First-principles data

HSE run on CuAl5O8 [F-43m] finished: ΔE_f = -2.78 eV per atom
PET-MAD-S 1.6 (machine-learned potential) run on Sc4ZrN5 [Immm] finished: ΔE_f = -2.21 eV per atom
r²SCAN+rVV10 run on YInI6 [C2] finished: ΔE_f = -1.10 eV per atom
r²SCAN+rVV10 run on C20H18N4NiO6 [P-1] finished: ΔE_f = -0.29 eV per atom
r²SCAN run on Ti2TaNb5 [I4/mmm] finished: ΔE_f = 0.04 eV per atom
r²SCAN run on Ta6Mo5Mn [Immm] finished: ΔE_f = -0.16 eV per atom
r²SCAN run on Zr3Rh5 [Cmmm] finished: ΔE_f = -0.86 eV per atom
r²SCAN run on AgZnVSO3 [P1] finished: ΔE_f = -1.55 eV per atom